Calculated properties

We ran DFT-r2SCAN on Nb2PdPt3 (space group No. 25) and found that its bare Drude plasma energy is 6.14 eV, its smallest principal value of unscreened ħω_p is 3.62 eV, its position of the lowest plasmon resonance is 12.31 eV, its solar absorptance αs (opaque) is 40 %, its T_lum (film thickness 10 nm) is 18 % and its energy width ΔE of the hyperbolic window is 0.00 eV.
When W3Pt2N (space group No. 213) is calculated with DFT-r2SCAN, the bare Drude plasma energy is 1.48 eV, the solar absorptance αs (opaque) is 38 %, the T_lum (film thickness 10 nm) is 14 % and the average imaginary part of the interband relative permittivity (800–2500 nm) is 58.
We ran DFT-r2SCAN on Zr4CNS2 (space group P-3m1) and found that its bare Drude plasma energy is 4.20 eV, its smallest principal value of unscreened ħω_p is 2.91 eV, its position of the lowest plasmon resonance is 19.92 eV, its −ε1/ε2 at 633 nm is 0.22, its solar absorptance αs (opaque) is 44 % and its T_lum (film thickness 10 nm) is 35 %.
When Y3Rh4Ga2 (space group No. 12) is calculated with DFT-r2SCAN, the bare Drude plasma energy is 3.90 eV, the smallest principal value of unscreened ħω_p is 3.14 eV, the position of the lowest plasmon resonance is 12.51 eV, the −ε1/ε2 at 633 nm is 0.08, the solar absorptance αs (opaque) is 42 % and the T_lum (film thickness 10 nm) is 26 %.
We ran DFT-r2SCAN on LaRhGeSi2 (space group No. 107) and found that its bare Drude plasma energy is 3.89 eV, its smallest principal value of unscreened ħω_p is 3.70 eV, its position of the lowest plasmon resonance is 16.00 eV, its solar absorptance αs (opaque) is 44 %, its T_lum (film thickness 10 nm) is 24 % and its energy width ΔE of the hyperbolic window is 0.00 eV.
When Sc4C2BiS (space group No. 187) is calculated with DFT-r2SCAN, the bare Drude plasma energy is 3.35 eV, the smallest principal value of unscreened ħω_p is 0.89 eV, the position of the lowest plasmon resonance is 14.28 eV, the solar absorptance αs (opaque) is 54 %, the T_lum (film thickness 10 nm) is 35 % and the energy width ΔE of the hyperbolic window is 0.00 eV.
When Mo2Ru5SiB2 (space group No. 127) is calculated with DFT-r2SCAN, the bare Drude plasma energy is 3.55 eV, the smallest principal value of unscreened ħω_p is 2.49 eV, the solar absorptance αs (opaque) is 43 %, the T_lum (film thickness 10 nm) is 15 %, the energy width ΔE of the hyperbolic window is 0.07 eV and the average imaginary part of the interband relative permittivity (800–2500 nm) is 27.
We ran DFT-r2SCAN on ordered TiNi2Ga0.5Al0.5 (space group No. 123) and found that its bare Drude plasma energy is 4.09 eV, its position of the lowest plasmon resonance is 16.12 eV, its solar absorptance αs (opaque) is 48 %, its T_lum (film thickness 10 nm) is 21 %, its energy width ΔE of the hyperbolic window is 0.00 eV and its average imaginary part of the interband relative permittivity (800–2500 nm) is 25.
We ran DFT-r2SCAN on V4SnC2As (space group No. 187) and found that its bare Drude plasma energy is 3.61 eV, its smallest principal value of unscreened ħω_p is 2.92 eV, its position of the lowest plasmon resonance is 17.71 eV, its −ε1/ε2 at 633 nm is 0.00, its solar absorptance αs (opaque) is 43 % and its T_lum (film thickness 10 nm) is 27 %.
When CaRu2SiAs (space group No. 107) is calculated with DFT-r2SCAN, the bare Drude plasma energy is 3.82 eV, the smallest principal value of unscreened ħω_p is 3.70 eV, the position of the lowest plasmon resonance is 19.61 eV, the solar absorptance αs (opaque) is 53 %, the T_lum (film thickness 10 nm) is 30 % and the energy width ΔE of the hyperbolic window is 0.00 eV.
When Y5Ag (space group No. 123) is calculated with DFT-r2SCAN, the bare Drude plasma energy is 2.92 eV, the smallest principal value of unscreened ħω_p is 1.49 eV, the position of the lowest plasmon resonance is 11.95 eV, the −ε1/ε2 at 633 nm is 0.06, the solar absorptance αs (opaque) is 46 % and the T_lum (film thickness 10 nm) is 31 %.
When SrYNi2Ge4 (space group No. 38) is calculated with DFT-r2SCAN, the bare Drude plasma energy is 4.66 eV, the smallest principal value of unscreened ħω_p is 3.37 eV, the position of the lowest plasmon resonance is 15.29 eV, the solar absorptance αs (opaque) is 46 %, the T_lum (film thickness 10 nm) is 33 % and the energy width ΔE of the hyperbolic window is 0.00 eV.
We ran r²SCAN+rVV10 on CaIn5Bi2 (space group Pbam) and found that its bare Drude plasma energy is 4.20 eV, its smallest principal value of unscreened ħω_p is 3.35 eV, its position of the lowest plasmon resonance is 11.44 eV, its −ε1/ε2 at 633 nm is 0.84, its solar absorptance αs (opaque) is 23 % and its T_lum (film thickness 10 nm) is 14 %.
When Sr2Ir3Ge5 (space group No. 72) is calculated with DFT-r2SCAN, the bare Drude plasma energy is 2.79 eV, the smallest principal value of unscreened ħω_p is 2.71 eV, the position of the lowest plasmon resonance is 16.26 eV, the solar absorptance αs (opaque) is 48 %, the T_lum (film thickness 10 nm) is 31 % and the energy width ΔE of the hyperbolic window is 0.00 eV.
When ScNbMo4 (space group No. 216) is calculated with DFT-r2SCAN, the bare Drude plasma energy is 4.79 eV, the position of the lowest plasmon resonance is 10.58 eV, the solar absorptance αs (opaque) is 36 %, the T_lum (film thickness 10 nm) is 10 % and the average imaginary part of the interband relative permittivity (800–2500 nm) is 41.
When TaO2 (space group No. 141) is calculated with DFT-r2SCAN, the bare Drude plasma energy is 5.31 eV, the smallest principal value of unscreened ħω_p is 2.27 eV, the position of the lowest plasmon resonance is 2.88 eV, the optical transparency window width ΔE above the plasmon is 1.65 eV, the solar absorptance αs (opaque) is 36 % and the T_lum (film thickness 10 nm) is 69 %.
We ran DFT-r2SCAN on Sr2PdGa3Ge4 (space group No. 115) and found that its bare Drude plasma energy is 4.43 eV, its smallest principal value of unscreened ħω_p is 1.25 eV, its position of the lowest plasmon resonance is 13.51 eV, its −ε1/ε2 at 633 nm is 0.02, its solar absorptance αs (opaque) is 38 % and its T_lum (film thickness 10 nm) is 24 %.
When Ca3Mg7Ir4 (space group No. 12) is calculated with DFT-r2SCAN, the bare Drude plasma energy is 2.90 eV, the smallest principal value of unscreened ħω_p is 2.68 eV, the position of the lowest plasmon resonance is 9.67 eV, the −ε1/ε2 at 633 nm is 0.24, the solar absorptance αs (opaque) is 39 % and the T_lum (film thickness 10 nm) is 25 %.
We ran DFT-r2SCAN on Y6NiS5 (space group No. 12) and found that its bare Drude plasma energy is 1.74 eV, its smallest principal value of unscreened ħω_p is 1.64 eV, its position of the lowest plasmon resonance is 12.81 eV, its −ε1/ε2 at 633 nm is 0.19, its solar absorptance αs (opaque) is 53 % and its T_lum (film thickness 10 nm) is 52 %.
We ran DFT-r2SCAN on Sr2Au4Ge3Bi (space group No. 115) and found that its bare Drude plasma energy is 4.33 eV, its smallest principal value of unscreened ħω_p is 4.01 eV, its position of the lowest plasmon resonance is 12.18 eV, its −ε1/ε2 at 633 nm is 0.12, its solar absorptance αs (opaque) is 39 % and its T_lum (film thickness 10 nm) is 32 %.
When Y2Pd4InGa3 (space group P-4m2) is calculated with DFT-r2SCAN, the bare Drude plasma energy is 4.86 eV, the smallest principal value of unscreened ħω_p is 3.97 eV, the position of the lowest plasmon resonance is 13.06 eV, the −ε1/ε2 at 633 nm is 0.89, the solar absorptance αs (opaque) is 35 % and the T_lum (film thickness 10 nm) is 44 %.
We ran DFT-r2SCAN on BaAu4In2Ga (space group No. 166) and found that its bare Drude plasma energy is 4.96 eV, its smallest principal value of unscreened ħω_p is 2.28 eV, its position of the lowest plasmon resonance is 10.41 eV, its −ε1/ε2 at 633 nm is 0.38, its solar absorptance αs (opaque) is 31 % and its T_lum (film thickness 10 nm) is 19 %.
When Sr2NiPdP2 (space group P-6m2) is calculated with DFT-r2SCAN, the bare Drude plasma energy is 4.50 eV, the smallest principal value of unscreened ħω_p is 0.51 eV, the position of the lowest plasmon resonance is 13.83 eV, the −ε1/ε2 at 633 nm is 0.25 and the solar absorptance αs (opaque) is 48 %.
When Cu3Ag (space group No. 139) is calculated with DFT-r2SCAN, the bare Drude plasma energy is 9.00 eV, the smallest principal value of unscreened ħω_p is 8.92 eV, the position of the lowest plasmon resonance is 8.98 eV, the −ε1/ε2 at 633 nm is 1.7, the solar absorptance αs (opaque) is 18 % and the T_lum (film thickness 10 nm) is 44 %.
We ran DFT-r2SCAN on Ag5Au (space group No. 65) and found that its bare Drude plasma energy is 8.48 eV, its −ε1/ε2 at 633 nm is 10, its solar absorptance αs (opaque) is 10 %, its T_lum (film thickness 10 nm) is 60 %, its energy width ΔE of the hyperbolic window is 0.00 eV and its average imaginary part of the interband relative permittivity (800–2500 nm) is 12.
When Pt3GaB (space group No. 155) is calculated with DFT-r2SCAN, the bare Drude plasma energy is 3.28 eV, the smallest principal value of unscreened ħω_p is 2.85 eV, the position of the lowest plasmon resonance is 16.08 eV, the −ε1/ε2 at 633 nm is 0.20, the solar absorptance αs (opaque) is 38 % and the T_lum (film thickness 10 nm) is 22 %.
We ran DFT-r2SCAN on PdPtCuSb (space group No. 216) and found that its bare Drude plasma energy is 6.35 eV, its position of the lowest plasmon resonance is 12.41 eV, its solar absorptance αs (opaque) is 36 %, its T_lum (film thickness 10 nm) is 29 % and its average imaginary part of the interband relative permittivity (800–2500 nm) is 31.
When HfTaN (space group No. 129) is calculated with DFT-r2SCAN, the bare Drude plasma energy is 5.12 eV, the −ε1/ε2 at 633 nm is 0.37, the solar absorptance αs (opaque) is 42 %, the T_lum (film thickness 10 nm) is 35 % and the average imaginary part of the interband relative permittivity (800–2500 nm) is 27.
We ran DFT-r2SCAN on Hf (space group R-3m) and found that its bare Drude plasma energy is 4.36 eV, its smallest principal value of unscreened ħω_p is 4.06 eV, its position of the lowest plasmon resonance is 16.96 eV, its −ε1/ε2 at 633 nm is 0.02, its solar absorptance αs (opaque) is 41 % and its T_lum (film thickness 10 nm) is 23 %.
When La3Ir2Ge3 (space group No. 63) is calculated with DFT-r2SCAN, the bare Drude plasma energy is 2.48 eV, the smallest principal value of unscreened ħω_p is 1.74 eV, the position of the lowest plasmon resonance is 14.49 eV, the solar absorptance αs (opaque) is 48 %, the T_lum (film thickness 10 nm) is 28 % and the energy width ΔE of the hyperbolic window is 0.00 eV.
When Pt8Ga2Ge (space group No. 12) is calculated with DFT-r2SCAN, the bare Drude plasma energy is 3.64 eV, the smallest principal value of unscreened ħω_p is 2.90 eV, the position of the lowest plasmon resonance is 20.14 eV, the −ε1/ε2 at 633 nm is 0.18, the solar absorptance αs (opaque) is 39 % and the T_lum (film thickness 10 nm) is 22 %.
When Sc2MgNb (space group P4/mmm) is calculated with DFT-r2SCAN, the bare Drude plasma energy is 4.01 eV, the smallest principal value of unscreened ħω_p is 3.28 eV, the position of the lowest plasmon resonance is 11.63 eV, the −ε1/ε2 at 633 nm is 0.36, the solar absorptance αs (opaque) is 38 % and the T_lum (film thickness 10 nm) is 27 %.